InBPSb (space group R3m) | r2SCAN meta-GGA | unit cell volume (hexagonal axes): 263.1 Å³ | number of formula units Z: 3
Ca2AlSbO6 (space group R-3) | r2SCAN meta-GGA | unit cell volume (hexagonal axes): 331.5 Å³ | number of atoms in the cell: 30
hexagonal lanthana | PET-MAD-S 1.6+D3(BJ) (machine-learned potential) | volume of the conventional unit cell: 80.50 Å³ | number of formula units Z: 1
cubic perovskite barium ruthenate (space group Pm-3m) | SevenNet-0 (machine-learned potential) | cell volume: 67.27 Å³ | number of atoms in the cell: 5